DFT results

Calculations on Ag2ZnO2 [Ibam] with SevenNet-0 (machine-learned potential) yield a cell volume of 380.7 Å³ and a number of formula units Z of 4.